First-principles data

Crystal; Symmetry; Functional; Unscreened plasma energy of free electrons [eV]; Least unscreened plasma energy over polarisations [eV]; Lowest plasmon [eV]; Sunlight absorbed by an opaque piece [%]; Daylight through a 10 nm film [%]; Width of hyperbolic range [eV]
Ca7Sb3O2; I4/mmm; DFT (r2SCAN); 1.97; 0.88; 8.88; 73; 80; 0.10